crystal & space group & method & result \\
\hline
SrHg(SeO3)2 & R-3 & r2SCAN & minimum Se–O interatomic distance 1.71 Å; minimum Hg–O interatomic distance 2.43 Å; minimum Sr–O interatomic distance 2.59 Å \\
Bi3TaO7 & P-1 & r2SCAN & minimum Ta–O interatomic distance 1.96 Å; minimum Bi–O interatomic distance 2.14 Å \\
Rb2U2HfTe6 & C2/m & r2SCAN+rVV10 & minimum Hf–Te interatomic distance 2.92 Å; minimum U–Te interatomic distance 3.14 Å; minimum Rb–Te interatomic distance 3.60 Å \\
TlGaF4 & C2/c & r2SCAN & minimum Ga–F interatomic distance 1.84 Å; minimum Tl–F interatomic distance 2.65 Å \\
ScCu3Al2 & P63/mmc & r2SCAN & minimum Cu–Al interatomic distance 2.50 Å; minimum Sc–Cu interatomic distance 2.72 Å \\
Na2BeGe2O6 & Fdd2 & r2SCAN & minimum Be–O interatomic distance 1.63 Å; minimum Ge–O interatomic distance 1.72 Å; minimum Na–O interatomic distance 2.25 Å \\
In4Sn & C2/m & r2SCAN & minimum In–Sn interatomic distance 3.26 Å; nearest-neighbour In–In distance 3.27 Å \\
Sr3Pt7Au2 & R-3m & r2SCAN & nearest-neighbour Pt–Pt distance 2.73 Å; minimum Pt–Au interatomic distance 2.77 Å; minimum Sr–Pt interatomic distance 3.15 Å; minimum Sr–Au interatomic distance 3.18 Å \\